LuMoO4Br (P-1) was studied in r²SCAN, where its Fröhlich α (electrons) equals 4.16, its electron polaron stabilization energy equals 189 meV, its effective mass of the electron polaron equals 5.1 m₀ and its mean polar LO phonon energy equals 43 meV.

TiRhCu2 (P4/nmm) was studied in optPBE-vdW, where its average DOS within approximately ±0.2 eV of the Fermi level equals 0.670 states/eV per atom.

Within r²SCAN+U, Mg2Ni3O8 (C2/m) is found to have a volume per atom of 10 Å^3/atom.

ZrMoSi (Pnma) was studied in LDA, where its compression modulus equals 200 GPa.

Within HSE, Ag2PbMnCl6 (R-3) is found to have a computed energy band gap of 4.1 eV.

Nb2Cr (I4/mmm) was studied in r²SCAN, where its unscreened intraband plasma energy equals 6.43 eV, its lowest of the three principal unscreened plasma energies equals 5.19 eV, its lowest plasmon excitation energy equals 10.89 eV, its −Re(ε)/Im(ε) at a wavelength of 633 nm equals 0.01, its opaque-surface solar absorptance α_sol equals 34 % and its visible light transmittance of a 10 nm film equals 13 %.

K2Ag2GeS4 (Fddd) was studied in r²SCAN, where its m_e* along c equals 0.28 m₀, its m_e*[010] equals 0.32 m₀ and its electron effective mass m_e* along the a direction equals 0.36 m₀.

Within r²SCAN+rVV10, TiHTeI (R3m) is found to have a DOS effective mass m_d* of the conduction band of 3.4 m₀, a conduction band effective density of states N_c at 300 K of 1.6e+20 cm^-3, an energy difference between the first and second conduction bands of 0.43 eV, a hole effective mass of 0.87 m₀, a valence band DOS mass of 2.7 m₀ and a N_v at 300 K of 1.1e+20 cm^-3.

Within r²SCAN, GeS2 (germanium disulfide) (I-42d) is found to have a mean polar LO phonon energy of 36 meV.

LaPrO2Br2 (P4mm) was studied in r²SCAN+rVV10, where its ab-plane hole mass equals 1.4 m₀ and its hole mass parallel to the c-axis equals 1.4 m₀.

Within r²SCAN, Rb2LiAgF6 (Fm-3m) is found to have a DOS effective mass m_d* of the conduction band of 5.0 m₀, a conduction band effective density of states N_c at 300 K of 2.8e+20 cm^-3, a ΔE to next CB (same spin) of 0.09 eV, a hole effective mass of 3.3 m₀, a valence band DOS mass of 4.8 m₀ and a N_v at 300 K of 2.6e+20 cm^-3.

BaAl2Si2O8 (barium aluminosilicate) (C2/c) was studied in r²SCAN, where its conduction-band effective mass 19° off the bc-plane normal equals 0.45 m₀, its electron effective mass along a direction 19° from [001] equals 0.49 m₀ and its m_e*[010] equals 0.50 m₀.